First-principles data

| crystal | symmetry | case | method | remark | result |
|---|---|---|---|---|---|
| La3Pt4Ga4 | Immm | - | DFT-r2SCAN | - | E_form -1.12 eV atom⁻¹ |
| LuTaAs₂ | P6₃/mmc, hexagonal | - | DFT-HSE06 | - | bulk modulus B 126 GPa |
| W₃MoTe₆Se₂ | P6̄m2, hexagonal | calculated at 600 K | r2SCAN+rVV10 | - | frequency at 50% cumulative lattice thermal conductivity 54 cm^-1; frequency at 90% cumulative lattice thermal conductivity 94 cm^-1 |
| SrPd2Au10 | Fmmm | - | DFT-r2SCAN | - | absolute value of eQV_zz/h at the palladium nucleus 88.5 MHz; highest NQR transition frequency for Pd 25.2 MHz |
| K₃Y₃USe₈ | R3̄m, rhombohedral | - | r2SCAN+rVV10 shifted to the HSE06 gap | - | theoretical offset of the absorption onset above the band gap 0.09 eV; absorption threshold for vertical transitions at α = 10 μm⁻¹ 4.42 eV; α_dir(589 nm) 0.00 per μm; ideal PCE at 0.5 μm absorber thickness (direct transitions only) 5.2 % |
| Sc₂SeSBr₂ | Pmm2, orthorhombic | - | r2SCAN+rVV10 shifted to the HSE06 gap | - | refractive index at 589 nm for light polarized along a 2.55; refractive index along the b axis at 589 nm 2.66; refractive index along the c axis at 589 nm 2.36 |
| ZnGa₂Se₃S | P1, triclinic | - | DFT-r2SCAN | - | mean force-constant self-term for Zn 98 N/m; mean force-constant self-term for Ga 164 N/m; mean force-constant self-term for Se 138 N/m; mean force-constant self-term for S 143 N/m |
| Mg₃MoN₄ | Pmn2₁, orthorhombic | Mo interstitial, μ_i fixed by the host's decomposition phases | r2SCAN with HSE06 band edges | further charges may be stable | ΔE_f(q = 0) with the Fermi energy at the VBM 6.73 eV |
| Pb4MgTeSe4 | I4/m | - | DFT-PBEsol | - | C13 12.80 GPa; C33 124.0 GPa; C44 14.53 GPa; Poisson's ratio from the Hill-averaged bulk and shear moduli 0.276; polycrystalline longitudinal sound velocity 3.289 km/s; speed of sound (shear waves, polycrystal) 1.829 km/s |
| Zr₃Ga₇ | C2/m, monoclinic | - | DFT-r2SCAN | - | theoretical band gap E_g 0.00 eV |
| Fe₃Al₂Si₄ | Cmcm, orthorhombic | - | DFT-HSE06 | - | density of states N(E) averaged over approximately E_F ± 0.4 eV 0.136 states/eV per atom |
| K7O2I2Br | I4/mmm | - | r2SCAN+rVV10 | - | average Bader volume of K 22.2 Å3; average Bader volume of O 20.8 Å3; average Bader volume of I 61.4 Å3; average Bader volume of Br 48.4 Å3 |
| CaPd₂Ga₂ | I4/mmm, tetragonal | - | DFT-r2SCAN | - | unscreened free-electron (Drude) plasma energy 5.07 eV; minimum unscreened plasma energy over polarizations 4.86 eV; lowest plasmon energy 3.11 eV; width of the transparent window on the high-energy side of the plasmon 0.00 eV; LSPR quality factor −ε′/ε″ (λ = 633 nm) 1.1; opaque-surface solar absorptance α_sol 30 % |
| C₁₅H₁₀N₂O₂S | Cc, monoclinic | - | r2SCAN + spin-orbit coupling | - | VB spin splitting 0.00 meV; conduction-band spin splitting 0.00 meV |
| Pd2Au2Zn5 | P-1 | - | DFT-r2SCAN | - | shear modulus μ 33.1 GPa; Young's modulus 91.5 GPa; Poisson's ratio ν 0.38; density ρ 11.6 g/cm3; bulk modulus under hydrostatic loading 130 GPa; elastic anisotropy index Aᵁ 1.8 |
| HfZr3Pd12 | P4/mmm | - | DFT-r2SCAN | - | Im ε_inter at ħω = 3 eV 20; Im ε_inter at ħω = 5 eV 8.1 |